Calculated properties

With B3PW91, we obtain for Ge on the N site (Ge_N) in Mo1 N1 Na5 O4 (Cmcm) (1/4 substitution) a net spin moment of the cell of 1 μB and a largest spin moment on one atom of 0.289 μB.